Compound & Symmetry & Method & Nv at 300 K [cm^-3] & Separation of the two highest valence bands in the VBM spin channel [eV] & Energy separation between the spin-up and spin-down valence-band maxima [eV] \\
\hline
Ca2GdTaO6 & Pc & r²SCAN & 6.2e+20 & 0.00 & 0.05 \\
CoFe5(PO4)6 & R3 & r2SCAN+U & 2.7e+20 & 0.01 & 0.01 \\
Cs2NaGdBr6 & Fm-3m & r2SCAN+rVV10 & 4.4e+20 & 0.00 & 0.00 \\
Al3Pu(BO3)4 & C2 & r²SCAN & 1e+21 & 0.14 & 2.62 \\